According to r2SCAN meta-GGA, Sc<sub>3</sub>Cu<sub>2</sub>Ga in P-3m1, no. 164 has a colour CIELAB (L*) of 72, a colour CIELAB (a*) of 1, a colour CIELAB (b*) of 5 and a colour CIELAB (C*) of 5.